DFT results

bixbyite Sc2O3, migration of the hydrogen interstitial, q=+1 by HSE06 => migration energy (Em) for three-dimensional transport 0.94 eV
W0.75Ta0.25S2 (space group R3m), random alloy by r2SCAN+rVV10 => average nearest-neighbor distance d(W–S) 2.41 Å, average nearest-neighbor distance d(Ta–S) 2.45 Å
argentojarosite (AgFe3(SO4)2(OH)6) by r2SCAN+U => 3p orbital population per S atom (occupied states) 1.2, band center ε_3p − E_VBM of occupied S states -6.99 eV, 2p orbital population per O atom (occupied states) 5.0, band center ε_2p − E_VBM of occupied O states -3.67 eV
hexagonal TaCrP (space group P-62m, no. 189) by r2SCAN => second-order elastic constant C11 376 GPa, second-order elastic constant C12 124 GPa, second-order elastic constant C13 160 GPa, second-order elastic constant C33 305 GPa, second-order elastic constant C44 162 GPa